monolayer ZrS3 on TaN(100); r2SCAN+rVV10 (remark: the sheet didn't stay whole); equilibrium interlayer distance deq: 2.458 Å; WF of the contact: 3.166 eV; vacuum-level shift ΔE_vac upon sheet adsorption: 1.615 eV
K3 Sm2 Tb1 Te6 in C2/m, No. 12; r2SCAN+rVV10 shifted to the HSE06 gap; n(589 nm, E ⊥ ab): 2.60; refractive index at 589 nm for light polarized along b: 2.93; na(589 nm): 2.93
B19 VPt in Pmma, (001) surface, 9.5 Å film; GGA-PBEsol; electron work function: 5.19 eV
Ba7Zr(BO3)6 in R-3, O vacancy, site 18f at 0.04 0.87 0.17; r2SCAN with HSE06 band edges; unpaired-spin count for q = +2: 0.00; unpaired-spin count for q = +1: 1; unpaired-spin count for q = 0: 0.00; unpaired-spin count for q = -1: 1; unpaired-spin count for q = -2: 0.00
I1 Se4 Tc3 in P21/c, No. 14, I vacancy, in the growth limit that most favours this defect; r2SCAN+rVV10 with HSE06 band edges; charge-state +1 formation energy (EF at the VB maximum): 0.56 eV; charge-state 0 formation energy (EF at the VB maximum): 1.26 eV; charge-state -1 formation energy (EF at the VB maximum): 2.34 eV
B2 Pd5 in C2/c, No. 15; r²SCAN; RMS atomic displacement (Pd, a axis, 298 K): 0.079 Å; b-axis RMS displacement of Pd at 298 K: 0.079 Å; √⟨u_c²⟩ of Pd at 298 K: 0.074 Å; RMS atomic displacement (B, a axis, 298 K): 0.115 Å; b-axis RMS displacement of B at 298 K: 0.091 Å; √⟨u_c²⟩ of B at 298 K: 0.081 Å
Ba5 Sr1 Te6 in C2/m, No. 12, hole-type charge carriers; HSE06 + SOC; maximum S²σ/τ at 600 K for abs(S) ≥ 100 μV/K: 19 ×10¹⁰ W/(m K² s)
Cd3 In2 S3 Se3 in R3, No. 146; r2SCAN+rVV10; Bader volume averaged over Cd sites: 21.2 Å^3; Bader volume averaged over In sites: 19.8 Å^3; Bader volume averaged over Se sites: 33.8 Å^3; Bader volume averaged over S sites: 33.5 Å^3